DFT-PBEsol run on Sn3Si6C in Imm2 finished: unit cell volume = 430.7 Å³, number of formula units Z = 2
DFT (r2SCAN) run on Ga₂Al₂PSb₃ in P3m1, trigonal finished: conventional cell volume (8 atoms) = 213.9 Å³
MACE-MPA-0 (machine-learned potential) run on Cu₂HgGeS₃Se in Cm, monoclinic finished: unit cell volume (16 atoms) = 342.1 Å³
SevenNet-l3i5 (machine-learned potential) run on Cs₂AuH₅ in I4mm, tetragonal finished: unit cell volume = 368.4 Å³, number of formula units Z = 2
DFT-PBE run on ErTa₂B₆ in P6/mmm, hexagonal finished: conventional cell volume (Z = 1) = 88.83 Å³, volume per atom = 9.870 Å³
PET-OMat-S (machine-learned potential) run on Ca₄N₂ClI in R-3m, rhombohedral finished: volume of the conventional unit cell (hexagonal axes, 24 atoms) = 510.0 Å³, volume per atom = 21.25 Å³
DFT (r2SCAN) run on PtCo₂Cu₂Al₅ in C2/m, monoclinic finished: volume of the unit cell = 269.6 Å³, number of formula units Z = 2
DFT (r2SCAN) run on Ru₂ZnAl in Fm-3m, cubic finished: cell volume (16 atoms) = 214.1 Å³, volume per atom = 13.38 Å³
B3LYP run on cubic cesium silver bismuth chloride finished: unit cell volume = 1366 Å³, number of formula units Z = 4, volume per atom = 34.14 Å³
DFT (r2SCAN) run on HfTiNi in Ima2, orthorhombic finished: unit cell volume (Z = 4) = 194.5 Å³
DFT (r2SCAN) run on CaSc₄Rh₅ in P4/mmm, tetragonal finished: conventional cell volume = 171.4 Å³, number of atoms in the cell = 10, volume per atom = 17.14 Å³
DFT-PBEsol run on stannite-type Cu₂HgSnTe₄ finished: unit cell volume (16 atoms) = 471.6 Å³
DFT-PBEsol run on RbSn4P3O12 in F-43c finished: unit cell volume = 2588 Å³, number of formula units Z = 8
DFT-PBEsol run on Ti₆Si₂B in P-62m, hexagonal finished: unit cell volume = 128.5 Å³, number of formula units Z = 1, volume per atom = 14.28 Å³
DFT (r2SCAN) run on GaPS₃Se in P1, triclinic finished: unit-cell volume = 143.2 Å³, number of formula units Z = 1
hybrid DFT (HSE06) run on Pd₅SiAs in P4/mmm, tetragonal finished: cell volume V = 105.4 Å³, number of formula units Z = 1